DFT results

[r2SCAN shifted to the HSE06 gap with spin–orbit coupling] Rb2KAt3 in P-3m1: refractive index at long wavelengths = 1.82, electronic permittivity = 3.32, refractive index at 589 nm = 1.90, birefringence at long wavelengths = 0.001, birefringence at 589 nm = 0.001, Abbe number = 14